monoclinic NaAlCr2O8 (space group C2/m, #12) / r2SCAN / principal EFG component V_zz at the Na site: -0.86 ×10²¹ V/m² / EFG asymmetry parameter η at the Na site: 0.68 / Na quadrupolar coupling magnitude: 2.16 MHz / Na NQR frequency ν_NQR (highest line): 1.16 MHz / principal EFG component V_zz at the Al site: 0.185 ×10²¹ V/m² / EFG asymmetry parameter η at the Al site: 0.61
Ca2Si5N8 (space group Cc) / r2SCAN / largest linear electro-optic coefficient: 0.62 pm/V / maximum electro-optic figure of merit n³r: 5.15 pm/V / maximum n³r/ε with ε along the applied field: 0.40 pm/V
rhombohedral InGaMgO4 (space group R3m, #160), +0.8% biaxial strain in the (0001) plane / revTPSS / E_strained − E_unstrained: 1.004 meV/atom / mean in-plane stress σ_∥ (positive = tensile): 2.066 GPa
tetragonal Ba2AgAu4Sb3 (space group P-4m2, #115) / r2SCAN / volume: 26 Å3/atom
tetragonal TiCu4ZnIn2 (space group P4/mmm, #123) / r2SCAN / bulk modulus: 119 GPa
Bi6MgO4(PO4)4 (space group P-1) / HSE06 / calculated minimum direct energy gap: 4.86 eV / calculated band gap including spin-orbit coupling: 4.26 eV / calculated E_g^dir (with SOC): 4.38 eV
monoclinic Zr2RhGe2 (space group C2/m, #12), (20-1) face / r2SCAN / E_surf: 1.5 J/m^2
ScPt2Si2 (space group P4/nmm), Sb substituting for Si (4-fold site), 1 in 16 / N12 (remark: doubtful: it includes the strain energy of another functional's geometry) / substitution energy E_sub: 1.5 eV